Calculated properties

When In<sub>4</sub>As<sub>3</sub>Sb (space group P3m1) is calculated with optB88-vdW, the unit-cell volume is 253.5 Å³, the number of atoms in the cell is 8 and the volume per atom is 31.68 Å³.